Simulation summary

## SrLa8Ir5 [C2/m], recoil-free γ-ray resonance absorption by iridium-193
r²SCAN results
average isomer shift relative to Ir metal: 3.37 mm/s